DFT results

Hf1 Ir2 Mg1 in Fm-3m, #225
functional: PET-OMat-S (machine-learned potential)
volume of the conventional unit cell: 260.6 Å³
number of formula units Z: 4

A15 Nb3Al in Pm-3n, #223
functional: DFT (r2SCAN)
volume of the conventional unit cell (8 atoms): 139.0 Å³

Ba1 Bi2 Pd2 in P4/mmm, #123
functional: DFT (r2SCAN)
volume of the conventional unit cell (5 atoms): 139.0 Å³

Au3 Bi2 In1 in I4/mmm, #139
functional: SevenNet-0 (machine-learned potential)
volume of the conventional unit cell: 313.4 Å³
number of atoms in the cell: 12

Au1 Ni1 Sn8 in C222, #21
functional: DFT (PBE)
volume of the conventional unit cell: 507.1 Å³
number of formula units Z: 2
volume per atom: 25.35 Å³

Ga1 In2 Mg1 in P4/mmm, #123
functional: DFT (r2SCAN)
volume of the conventional unit cell: 88.96 Å³
number of atoms in the cell: 4
volume per atom: 22.24 Å³

WCuPtNi in I-4m2
functional: optB86b-vdW
volume of the conventional unit cell: 106.1 Å³
number of formula units Z: 2

Ag3 Cs1 I4 in C2/m, #12
functional: r2SCAN+rVV10
volume of the conventional unit cell (32 atoms): 1171 Å³

Fe3 Ni1 in Immm, #71
functional: PET-OMat-S (machine-learned potential)
volume of the conventional unit cell (Z = 2): 92.38 Å³

In2 S2 Se1 in Imm2, #44
functional: PET-OMAD-S+D3(BJ) (machine-learned potential)
volume of the conventional unit cell: 250.3 Å³
number of atoms in the cell: 10

At6 Cs2 La1 Li1 in Fm-3m, #225
functional: r2SCAN+rVV10
volume of the conventional unit cell (40 atoms): 1912 Å³

Hf1 O1 Zr2 in C2, #5
functional: DFT (PBEsol)
volume of the conventional unit cell (Z = 4): 274.7 Å³
volume per atom: 17.17 Å³

CaHPO4 in Cc
functional: DFT (r2SCAN)
volume of the conventional unit cell: 306.9 Å³
number of formula units Z: 4

Al3 Cu1 Hf5 in P63/mcm, #193
functional: DFT (r2SCAN)
volume of the conventional unit cell (18 atoms): 340.0 Å³

In3 Ru1 in P42/mnm, #136
functional: DFT (PBEsol)
volume of the conventional unit cell (16 atoms): 351.4 Å³

Ga1 In2 N4 Y1 in Pm, #6
functional: hybrid DFT (HSE06)
volume of the conventional unit cell (8 atoms): 119.3 Å³
volume per atom: 14.92 Å³